When Sr2YInAg2Se6 (Cm) is calculated with SevenNet-l3i5 (machine-learned potential), the unit-cell volume is 631.6 Å³ and the number of formula units Z is 2.
We ran PBE+U on F5FeRb3 (P4/mbm) and found that its cell volume V is 378.0 Å³ and its number of formula units Z is 2.
We ran rev-vdW-DF2 on Sb2PTe3I3 (P31m) and found that its volume of the unit cell is 310.8 Å³, its number of atoms in the cell is 9 and its volume per atom is 34.53 Å³.
We ran GGA-PBEsol on Ba2CaHf2O9Zr (Amm2) and found that its cell volume is 425.1 Å³, its number of atoms in the cell is 30 and its volume per atom is 14.17 Å³.
When S6TiVZr (Cm) is calculated with rVV10, the cell volume is 363.3 Å³ and the number of atoms in the cell is 18.
We ran MS2 on Al6La (Pm-3m) and found that its volume of the conventional unit cell is 218.9 Å³ and its number of atoms in the cell is 7.
We ran GGA-PBE on In4Ni2Tb5 (Pbam) and found that its cell volume V (22 atoms) is 522.1 Å³.
When AlLaO5Sr2 (Ima2) is calculated with r²SCAN, the volume of the conventional unit cell (36 atoms) is 518.8 Å³ and the volume per atom is 14.41 Å³.
We ran r²SCAN on Ge9Ta (Cmmm) and found that its unit cell volume (160 atoms) is 3542 Å³.
When Cu2In9Rb (P6/mmm) is calculated with r²SCAN+rVV10, the conventional cell volume (12 atoms) is 301.1 Å³.
We ran MACE-MPA-0 (machine-learned potential) on BaMgSi (Pnma) and found that its unit cell volume is 337.4 Å³, its number of atoms in the cell is 12 and its volume per atom is 28.12 Å³.
When AsNi2 (Cmc2_1) is calculated with r²SCAN, the volume of the conventional unit cell is 292.8 Å³, the number of formula units Z is 8 and the volume per atom is 12.20 Å³.
We ran PET-OMAD-S (machine-learned potential) on Ag2Sr (C2/c) and found that its unit cell volume is 293.9 Å³ and its number of atoms in the cell is 12.
We ran GGA-PBEsol on MgSc2Se4 spinel and found that its unit cell volume (56 atoms) is 1366 Å³.
We ran GGA-PBE on HgS7SeZn7 (Pm) and found that its unit cell volume (16 atoms) is 342.2 Å³.
We ran HISS on Ba2Ga4InMgZn2 (C222) and found that its unit cell volume (20 atoms) is 476.5 Å³ and its volume per atom is 23.82 Å³.